DFT results

[r2SCAN meta-GGA] Ac2PtO4 (space group Cmce, #64): r2SCAN gap without the coupling = 0.64 eV